Computed values

With r2SCAN, we obtain for rhombohedral Y2TiFe6Os3B6 [R-3m, No. 166] a calculated density of 9.37 g/cc, an E_hull (compound itself excluded from the hull) of 183 meV/atom, an atomisation energy per atom of 5.98 eV/atom and a total density of states (TDOS) at EF of 0.49 per eV per atom.
Calculations on rhombohedral Nb3Mo3Al2 [R32, No. 155] with mBEEF yield a density of electronic states g(E) within roughly 0.2 eV on either side of the Fermi level of 0.900 states/eV per atom.
Calculations on monoclinic Sr3Si2As4 [C2/c, No. 15] (absolute temperature 600 K) with r²SCAN+rVV10 yield a median mean free path of heat-carrying phonons of 17 nm, a median vg of heat-carrying phonons of 2.3 km/s and a median lifetime of heat-carrying phonons of 5.7 ps.
Calculations on rhombohedral Cs4MnBr6 [R-3c, No. 167] with r²SCAN+U+rVV10 yield a first-neighbor distance r(Mn–Br) of 2.75 angstrom and a first-neighbor distance r(Cs–Br) of 3.50 angstrom.
With r2SCAN, we obtain for C on the O site next to Nb on the Zr site in monoclinic zirconia [P21/c, No. 14] a relative energy of the most stable configuration found at 3.88 Å separation (q = -1, closest pair set to zero) of 0.97 eV, a relative energy of the most stable configuration found at 4.05 Å separation (q = -1, closest pair set to zero) of 1.01 eV, a relative energy of the most stable configuration found at 4.27 Å separation (q = -1, closest pair set to zero) of 1.01 eV, a relative energy of the most stable configuration found at 4.4 Å separation (q = -1, closest pair set to zero) of 1.06 eV, a relative energy of the most stable configuration found at 4.47 Å separation (q = -1, closest pair set to zero) of 0.99 eV and a relative energy of the most stable configuration found at 4.52 Å separation (q = -1, closest pair set to zero) of 0.86 eV.
With r²SCAN+rVV10, we obtain for orthorhombic AuGaTiS4 [Imma, No. 74] an atomic volume of 19.7 Å3/atom.
Calculations on the (001) surface plane of CuAu-ordered copper aluminum disulfide (terminated by a half-occupied layer of Cu over S) with r2SCAN yield a calculated surface electronic gap of 1.67 eV.
With r2SCAN, we obtain for CaIrIn6 [P4/mmm] a density of states at the Fermi level of 0.36 per eV per atom.
Calculations on tetragonal YZrSb [P4/nmm, No. 129] with r²SCAN+rVV10 yield a compression modulus of 89 GPa.
With r2SCAN, we obtain for Cs3Rb2NpF9 [P-3m1] a first-neighbor distance r(Np–F) of 2.16 angstrom, a first-neighbor distance r(Rb–F) of 2.67 angstrom and a first-neighbor distance r(Cs–F) of 2.87 angstrom.
With r2SCAN, we obtain for orthorhombic CrThSe3 [Pnma, No. 62] an average net Bader charge per Cr atom of 1.09 e, an average net Bader charge per Th atom of 2.25 e and an average net Bader charge per Se atom of -1.12 e.
Calculations on chalcopyrite silver indium selenide (+1.5% biaxial (110) strain at constant perpendicular cell length) with HSE06 yield a calculated smallest valence-to-conduction band gap at the same k-point of 0.932 eV, a strain energy of 4.182 meV/atom and a mean biaxial stress (tension positive) of 1.525 GPa. In experiments on unstrained AgInSe2 (I-42d), the band gap is 1.18 eV.
With r²SCAN and r²SCAN+rVV10, we obtain for triclinic C4H12O14P2Zn [P-1, No. 2] an ε(0) of 4.6.
Calculations on tetragonal Zn4PdO5 [P42/mmc, No. 131] (temperature: 300, grain: 20) with r2SCAN yield a largest principal value of the r2SCAN BTE lattice thermal conductivity tensor at 300 K of 32.51 W/mK, an isotopically pure average lattice thermal conductivity at 300 K (r2SCAN, BTE) of 29.74 W/mK, a relative weight of four-phonon processes in the scattering of heat-conducting phonons at 300 K (r2SCAN Boltzmann transport) of 11.1 %, a thermal-conductivity-weighted median phonon mean free path at 300 K from r2SCAN BTE calculations of 73.4 nm, a r2SCAN-BTE κl ∥ a at 300 K of 32.51 W/mK and a phonon thermal conductivity along b at 300 K from r²SCAN Boltzmann transport calculations of 32.51 W/mK.
Calculations on tetragonal indium monotelluride with r²SCAN+rVV10 yield a real part of the dielectric function at 633 nm of 20 and an imaginary permittivity ε″ at 633 nm of 5.4.
With r2SCAN, we obtain for Ru2MoGa [P4/mmm] an absorptive part of the interband relative permittivity at 0.5 eV of 19, an absorptive part of the interband relative permittivity at 0.75 eV of 17, an absorptive part of the interband relative permittivity at 1 eV of 13, an absorptive part of the interband relative permittivity at 1.25 eV of 24, an absorptive part of the interband relative permittivity at 1.5 eV of 38 and an absorptive part of the interband relative permittivity at 2 eV of 30.
With r²SCAN+U, we obtain for the (001) surface plane of triclinic sodium ferrate(IV) [P-1, No. 2] (terminated by Na over O) an on-site magnetic moment μ of the outermost Fe atoms of 3.04 μB.
Calculations on hexagonal Ta2PbC [P63/mmc, No. 194] with r2SCAN yield a calculated density of 14.64 g/cc, an E_hull (compound itself excluded from the hull) of 299 meV/atom, an atomisation energy per atom of 6.81 eV/atom and a total density of states (TDOS) at EF of 0.33 per eV per atom.
Calculations on CsDyBeSe3 [P21/m] with r²SCAN+rVV10 yield a ΔEf of -1.64 eV/atom.
With r²SCAN+U, we obtain for Ba3Fe2PtO9 [P63mc] a K/G of 2.03, a longitudinal sound velocity of 5.40 km/s, a vt of 2.94 km/s, a vm of 3.28 km/s, a Debye temperature of 413 K and a minimum phonon thermal conductivity of 1.1 W/mK.
With r2SCAN, we obtain for cubic HfOsBe4 [F-43m, No. 216] a conduction-band effective mass of 0.22 m_0.
With r2SCAN, we obtain for trigonal silver gallium sulfide [P3m1, No. 156] ([11-20] axis strained uniaxially by -3%) a directional harmonic mean hole mass ⟨1/mh*⟩⁻¹ of 0.709 m_0, a strain energy of -1.521 meV/atom and a σ (uniaxial, tension positive) of -0.393 GPa.
Calculations on rhombohedral KTl(BH4)2 [R-3m, No. 166] with r2SCAN yield a conduction-band effective mass of 0.87 m_0.
With r²SCAN+rVV10, we obtain for tetragonal Cu5SbTe2 [I4/mmm, No. 139] (cell parameters taken from Ni5SbTe2) a wavenumber of the lowest-lying optical phonon at the Brillouin zone centre (negative if imaginary) of 60.00 cm⁻¹.
Calculations on rhombohedral Cu4GaTe5 [R3m, No. 160] with r²SCAN+rVV10 yield an electric field gradient Vzz at Ga of -5.27 ×10²¹ V/m², a η of the EFG at Ga of 0.00, a magnitude of the Ga quadrupole coupling constant of 21.8 MHz and a Ga NQR frequency ν_NQR (highest line) of 10.9 MHz.
With r²SCAN with spin–orbit coupling, we obtain for conduction electrons in rhombohedral InGaAsP [R3m, No. 160] (remark: The undoped crystal's own electrons and holes change the coefficient by 10 μV/K or more up to 10¹⁸ per cm³ at 600 K and up to 10¹⁹ at 900 K, and the second set's often at heavier doping and lower temperature too. Those values hang on the gap, and on giving electrons and holes the same relaxation time. r2SCAN usually makes a gap too narrow. HSE06 gives these bands a gap of 0.61 eV) a peak relaxation-time-normalized power factor at 300 K with S at least 100 μV K⁻¹ in absolute value of 0.98 ×10¹⁰ W/(m K² s) and a peak relaxation-time-normalized power factor at 600 K with S at least 100 μV K⁻¹ in absolute value of 3.4 ×10¹⁰ W/(m K² s).
With r2SCAN, we obtain for cubic NbAgCu4 [F-43m, No. 216] (cell parameters taken from NbRuCu4) a wavenumber of the lowest-lying optical phonon at the Brillouin zone centre (negative if imaginary) of 113.0 cm⁻¹.
With r²SCAN with HSE06 band edges, we obtain for N vacancy in zinc-blende GaN [F-43m] (in the growth that favours it most) a formation energy (EF = Eg/2) of 1.49 eV.
Calculations on a Te-on-Zn antisite defect in tetragonal MgZnTe2 [I-42d, No. 122] with r²SCAN+rVV10 with HSE06 band edges yield a zero-phonon transition energy for hole capture by the q = -1 defect of 1.64 eV, a relaxation energy for hole capture in charge state -1 of 0.83 eV, a ⟨ħω⟩ (h⁺ capture, initial q = -1) of 11 meV, a Huang–Rhys factor (lower bound) for hole capture in the -1 charge state of 74.1, a classical activation barrier to radiationless hole capture at a centre of charge -1 of 0.20 eV and a PL band maximum ħω_max for radiative capture of a VBM hole in charge state -1 of 0.81 eV.
With r²SCAN+rVV10, we obtain for orthorhombic Rb2P2S6 [Immm, No. 71] (absolute temperature 300 K) a lattice thermal conductivity κL of 0.86 W/mK, a phonon thermal conductivity of the isotopically pure crystal of 0.87 W/mK, a lattice thermal conductivity at a crystallite size of 100 nm of 0.74 W/mK, a lattice thermal diffusivity of 0.64 mm²/s, a constant-volume heat capacity of 1.35 MJ/(m³ K) and a heat-capacity-weighted anharmonic phonon linewidth as a percentage of frequency of 4.8.
Calculations on hexagonal Ba2Co3Rh3Pb4 [P6/mmm, No. 191] (1/1 superlattice) with HSE06 (remark: doubtful) yield an atomic volume of 23.0 Å3/atom.
Calculations on orthorhombic Ag2InAl [Pmm2, No. 25] with r2SCAN yield an electric field gradient Vzz at In of -7.72 ×10²¹ V/m², a η of the EFG at In of 0.82, a magnitude of the In quadrupole coupling constant of 144 MHz, an In NQR frequency ν_NQR (highest line) of 22.7 MHz, an electric field gradient Vzz at Al of -1.52 ×10²¹ V/m² and a η of the EFG at Al of 0.65.